Computed values

According to r2SCAN+U with independent particles and r2SCAN+U's gap, at long wavelengths, monoclinic CuNa₄O₃ in Cc has a Δn(ω→0) in the IPA of 0.231 and a static refractive index in the independent-particle approximation of 1.84.
According to r2SCAN+U with independent particles and r2SCAN+U's gap, at long wavelengths, VO in Pmmn has a Δn(ω→0) in the IPA of 0.116 and a static refractive index in the independent-particle approximation of 2.41.